Calculated properties

crystal; symmetry; system; theory; theoretical energy gap [eV]
CdZrCu4; F-43m; -; HSE06; 0.0
AuBS2; Cc; -; r2SCAN; 1.1
MnOsAl; P4/nmm; -; N12-SX; 0.0
CO2-III; -; -; HSE06+D3; 8.3
Rb2CuCl3; Pnma; -; HSE06; 3.9
HfPdSi2 (010) surface; Pmc2_1; 13.9 Å thick; PBEsol; 0.0
AgZn2AlSe4; I-4; -; G0W0 with spin-orbit coupling; 2.3
Y6SnTe3Se2; C2/m; -; HSE06; 0.0